DFT results

stannite-type Cu₂HgSnSe₄
functional: DFT-r2SCAN
total spin moment: 0.00 μB/formula unit

TlZnF₃ in Pm3̄m, cubic
functional: DFT-r2SCAN
total spin moment: 0.00 μB/formula unit

Mg₂SnGeN₄ in I4̄2m, tetragonal
functional: DFT-r2SCAN
total spin moment: 0.00 μB/formula unit

SrSnS₂ in P4/mmm, tetragonal
functional: DFT-r2SCAN
total spin moment: 0.00 μB/formula unit

NiAs-type AlP in P6₃/mmc, hexagonal
functional: DFT-HSE06
total spin moment: 0.00 μB/formula unit

Mn3GaN in Pm-3m
functional: DFT-PBE
total spin moment: 2.81 μB/formula unit

LaYAl₂O₆ in Pmc2₁, orthorhombic
functional: DFT-HSE06
total spin moment: 0.00 μB/formula unit

TiV₂Sn in Fm3̄m, cubic
functional: DFT-r2SCAN
total spin moment: 0.00 μB/formula unit

Mg2OsSi in P63/mmc
functional: DFT-r2SCAN
total spin moment: 0.00 μB/formula unit

WCo₂Ru in P4/mmm, tetragonal
functional: DFT-r2SCAN
total spin moment: 0.00 μB/formula unit

MgAl₄Ti₅N₁₀ in P3m1, trigonal
functional: DFT-r2SCAN
total spin moment: 0.00 μB/formula unit

CsCaBr₂Cl in Cmcm, orthorhombic
functional: DFT-PBE
total spin moment: 0.00 μB/formula unit

PbBi₂O₅ in C2/c, monoclinic
functional: DFT-PBE
total spin moment: 0.00 μB/formula unit

ScFeAl2O6 in P-3m1
functional: DFT-PBEsol
remark: not the ground state
total spin moment: 4.99 μB/formula unit

MgMn2Te3 in Cmc21
functional: r²SCAN+rVV10
total spin moment: 0.00 μB/formula unit

Mn6WO12 in R-3
functional: DFT-r2SCAN
remark: other calculations of this phase find no net moment
total spin moment: 24.00 μB/formula unit

AgCu2AsTe4 in I-4
functional: DFT-r2SCAN
total spin moment: 0.00 μB/formula unit

PtGeTe in P2₁3, cubic
functional: optB86b-vdW
total spin moment: 0.00 μB/formula unit

cubic SrRuO₃
functional: optB88-vdW
total spin moment: 1.60 μB/formula unit

Nb₃W₃Mo₃Mn₂Fe in Imm2, orthorhombic
functional: rVV10
remark: another spin order may be lower
total spin moment: 0.80 μB/formula unit

KCuO₂ in Pnma, orthorhombic
functional: r²SCAN+U
total spin moment: 0.00 μB/formula unit

Tl₃(BH₄)Br₂ in Cmcm, orthorhombic
functional: r²SCAN+rVV10
total spin moment: 0.00 μB/formula unit

Sb₅Te₄ in P3̄m1, trigonal
functional: DFT-r2SCAN
total spin moment: 0.00 μB/formula unit

Hf4GaC2 in P63/mmc
functional: DFT-r2SCAN
total spin moment: 0.00 μB/formula unit

Cs₇Ag₃Sn₄ in P4̄3m, cubic
functional: DFT-PBE
total spin moment: 0.00 μB/formula unit

IrPdO₄ in Cmmm, orthorhombic
functional: DFT (LDA)
total spin moment: 0.00 μB/formula unit

LuZnFeO₄ in R3m, rhombohedral
functional: r²SCAN+U
total spin moment: 0.00 μB/formula unit

Y7Sn3C2 in I4/mmm
functional: r²SCAN+rVV10
total spin moment: 0.00 μB/formula unit

Sr₂CoMnO₅ in Ima2, orthorhombic
functional: DFT-r2SCAN
total spin moment: 0.00 μB/formula unit

NaBa₃S₃Br in R3m, rhombohedral
functional: DFT-r2SCAN
total spin moment: 0.00 μB/formula unit

LiMg2Au in Fm-3m
functional: DFT-PBEsol
total spin moment: 0.00 μB/formula unit

La₃InAl₂H₁₈ in P3̄, trigonal
functional: r²SCANh
total spin moment: 0.00 μB/formula unit